crystal	space group	method	lowest Γ-point phonon frequency excluding acoustic modes (imaginary reported as negative) [cm⁻¹]
Cu2ZrP2	P-3m1	GGA-PBEsol	110.2